[r2SCAN+rVV10 with HSE06 band edges] TaC(100)/PtAs2(100) stack (remark: this method failed a lab check: a barrier's change between two metals on one substrate): n-type barrier height = 0.45 eV